Calculated properties

Formula  Space group  Functional  Result
CeMg  P4/mmm, No. 123  DFT (r2SCAN)  V<sub>zz</sub> at the Mg nucleus -0.09 ×10²¹ V/m²; quadrupole asymmetry parameter for magnesium 0.00; absolute value of the nuclear quadrupole coupling constant of magnesium 0.429 MHz; highest ν<sub>NQR</sub>(Mg) 0.129 MHz
Sm3Ru2Ge4  C2/m  DFT (r2SCAN)  V<sub>zz</sub> at the Ru nucleus 4.24 ×10²¹ V/m²; quadrupole asymmetry parameter for ruthenium 0.15; absolute value of the nuclear quadrupole coupling constant of ruthenium 47.2 MHz; highest ν<sub>NQR</sub>(Ru) 14.1 MHz
Sr<sub>2</sub>Pt<sub>5</sub>Si<sub>3</sub>  Ibam, No. 72  DFT (r2SCAN)  V<sub>zz</sub> at the Sr nucleus -2.23 ×10²¹ V/m²; quadrupole asymmetry parameter for strontium 0.57; absolute value of the nuclear quadrupole coupling constant of strontium 16.4 MHz; highest ν<sub>NQR</sub>(Sr) 2.66 MHz
K<sub>3</sub>CeSb<sub>2</sub>Te<sub>6</sub>  C2/m, No. 12  r2SCAN+rVV10  V<sub>zz</sub> at the Sb nucleus -1.67 ×10²¹ V/m²; quadrupole asymmetry parameter for antimony 0.07; absolute value of the nuclear quadrupole coupling constant of antimony 21.9 MHz; highest ν<sub>NQR</sub>(Sb) 6.56 MHz
K<sub>2</sub>MgI<sub>2</sub>Br<sub>2</sub>  C2/m, No. 12  r2SCAN+rVV10  V<sub>zz</sub> at the K nucleus -0.41 ×10²¹ V/m²; quadrupole asymmetry parameter for potassium 0.88; absolute value of the nuclear quadrupole coupling constant of potassium 0.601 MHz; highest ν<sub>NQR</sub>(K) 0.337 MHz; V<sub>zz</sub> at the Mg nucleus -1.96 ×10²¹ V/m²; quadrupole asymmetry parameter for magnesium 0.08
KSn<sub>2</sub>(PO<sub>4</sub>)<sub>3</sub>  R-3c, No. 167  DFT (r2SCAN)  V<sub>zz</sub> at the K nucleus -3.35 ×10²¹ V/m²; quadrupole asymmetry parameter for potassium 0.00; absolute value of the nuclear quadrupole coupling constant of potassium 4.88 MHz; highest ν<sub>NQR</sub>(K) 2.44 MHz; V<sub>zz</sub> at the Sn nucleus -1.05 ×10²¹ V/m²; quadrupole asymmetry parameter for tin 0.00
LaRhPd<sub>4</sub>  Cmmm, No. 65  DFT (r2SCAN)  V<sub>zz</sub> at the La nucleus 9.78 ×10²¹ V/m²; quadrupole asymmetry parameter for lanthanum 0.16; absolute value of the nuclear quadrupole coupling constant of lanthanum 48.7 MHz; highest ν<sub>NQR</sub>(La) 10.4 MHz; V<sub>zz</sub> at the Rh nucleus -0.64 ×10²¹ V/m²; quadrupole asymmetry parameter for rhodium 0.22
HfNiP  Pnma, No. 62  DFT (r2SCAN)  V<sub>zz</sub> at the Hf nucleus 6.16 ×10²¹ V/m²; quadrupole asymmetry parameter for hafnium 0.06; absolute value of the nuclear quadrupole coupling constant of hafnium 502 MHz; highest ν<sub>NQR</sub>(Hf) 107 MHz; V<sub>zz</sub> at the Ni nucleus 2.01 ×10²¹ V/m²; quadrupole asymmetry parameter for nickel 0.08